DFT results

Task: estimate the PBEsol+DMFT at 600 K with a fixed double counting, paramagnetic result for Be2CoFe (#123).
Answer: PM-state E_gap (DMFT) 0.0 eV, effective mass enhancement from dynamical mean-field theory 3.29, DMFT electronic specific heat coefficient per formula unit 38.2 mJ/(mol K²), largest unscreened (instantaneous) local moment along one axis within DMFT 2.15 Bohr magnetons and maximum persistent local magnetic moment along one axis in the paramagnetic state (DMFT) 1.56 Bohr magnetons

Task: estimate the DFT-PBEsol result for VRuLaSi2 (#119).
Answer: frequency of the lowest Γ-point optical mode (negative values denote imaginary frequencies) 110.6 1/cm